ScPdCdZn [No. 216] was studied in DFT (PBEsol), where its unit cell volume equals 270.0 Å³ and its number of atoms in the cell equals 16.
Pb₂RuFeO₆ [No. 225] was studied in MACE-MPA-0 (machine-learned potential) (remark: not the ground state), where its unit cell volume (Z = 4) equals 508.5 Å³ and its volume per atom equals 12.71 Å³.
corundum-type Ti2O3 [R-3c] was studied in r2SCAN meta-GGA, where its unit-cell volume (hexagonal axes) equals 309.3 Å³, its number of atoms in the cell equals 30 and its volume per atom equals 10.31 Å³.
VCo2 [Immm] was studied in r2SCAN meta-GGA (remark: doubtful), where its unit cell volume (6 atoms) equals 68.63 Å³.
Within HSE06 hybrid DFT, MoSi2-type Ti₂Pd is found to have a volume of the conventional unit cell (Z = 2) of 95.16 Å³ and a volume per atom of 15.86 Å³.
Nd3PS2 [Immm] was studied in r2SCAN meta-GGA, where its unit-cell volume (Z = 2) equals 293.9 Å³.
AgGaGeSe₄ [No. 82] was studied in r²SCAN+rVV10, where its volume of the conventional unit cell equals 347.6 Å³, its number of atoms in the cell equals 14 and its volume per atom equals 24.83 Å³.
GaGe₂Sb [No. 122] was studied in r2SCAN meta-GGA, where its volume of the unit cell equals 416.4 Å³ and its number of formula units Z equals 4.
vasilite (Pd₁₆S₇) was studied in DFT (PBEsol), where its unit-cell volume equals 702.4 Å³ and its number of atoms in the cell equals 46.
Within r²SCAN+rVV10, Na₆LiBa₂ [No. 12] is found to have a unit cell volume of 754.0 Å³ and a number of formula units Z of 2.
Within HSE06+D3, Ge₂P₂Se₆ [No. 14] is found to have a cell volume V (Z = 2) of 480.0 Å³.
Within PET-OMAD-S+D3(BJ) (machine-learned potential), BAl5N6 [R32] is found to have a cell volume V (hexagonal axes, Z = 3) of 334.3 Å³.
Within GFN1-xTB (tight binding), InGa₃N₄ [No. 8] is found to have a cell volume V of 222.4 Å³ and a number of formula units Z of 2.
Within DFT (PBEsol), PbAl₂SnO₆ [No. 225] is found to have a volume of the unit cell (40 atoms) of 419.1 Å³.
Ca₅Li [No. 2] was studied in r2SCAN meta-GGA, where its volume of the unit cell (Z = 1) equals 238.9 Å³.
dicalcium cuprate [No. 47] was studied in r2SCAN meta-GGA, where its unit cell volume equals 149.5 Å³, its number of atoms in the cell equals 12 and its volume per atom equals 12.46 Å³.
Li6YLuP4 [C2/m] was studied in HSE06 hybrid DFT, where its unit cell volume equals 376.1 Å³, its number of atoms in the cell equals 24 and its volume per atom equals 15.67 Å³.
Within PET-OMAD-S (machine-learned potential), ZrPtSi₂ [No. 31] is found to have a unit cell volume (Z = 2) of 123.5 Å³.
BiSbV2O8 [P2] was studied in r²SCANh, where its unit cell volume (Z = 1) equals 192.8 Å³.
Within DFT (PBEsol), Ta₃Co₃Ge₂Si [No. 174] is found to have a cell volume V (9 atoms) of 121.6 Å³.
TiSn2SiO8 [P-1] was studied in DFT (PBEsol), where its cell volume V (Z = 1) equals 126.7 Å³.
UTi₂O₆ [No. 12] was studied in DFT (PBEsol), where its unit cell volume equals 218.1 Å³ and its number of atoms in the cell equals 18.
Within SevenNet-l3i5 (machine-learned potential), Fe₂Co₇Ni [No. 156] is found to have a cell volume of 102.8 Å³, a number of atoms in the cell of 10 and a volume per atom of 10.28 Å³.
Within r2SCAN meta-GGA, Y₃Ag₂AuMg₃ [No. 38] is found to have a cell volume (Z = 2) of 415.4 Å³ and a volume per atom of 23.08 Å³.
Within r²SCAN+U, BaCuInF₇ [No. 15] is found to have a volume of the unit cell (40 atoms) of 567.6 Å³.
Within r²SCAN+D3(BJ), HfSnS₄ [No. 12] is found to have a unit-cell volume (Z = 2) of 273.7 Å³.
Within RPBE, nickelphosphide (trinickel phosphide) is found to have a volume of the unit cell of 360.0 Å³ and a number of formula units Z of 8.
Within r²SCAN+rVV10, CsBeInF₄ [No. 62] is found to have a unit cell volume (Z = 4) of 484.1 Å³.
magnesium silicon nitride [No. 156] was studied in DFT (PBE), where its unit cell volume equals 44.38 Å³ and its number of atoms in the cell equals 4.
IrPt3Rh4 [R-3m] was studied in HSE06 hybrid DFT, where its cell volume (hexagonal axes, Z = 3) equals 340.0 Å³.
Sr₂LiAgTe₂F₂ [No. 115] was studied in DFT (PBEsol), where its cell volume equals 173.3 Å³ and its number of formula units Z equals 1.
Li₂Zn₂W₂O₉ [No. 165] was studied in r2SCAN meta-GGA, where its unit cell volume equals 323.7 Å³, its number of formula units Z equals 2 and its volume per atom equals 10.79 Å³.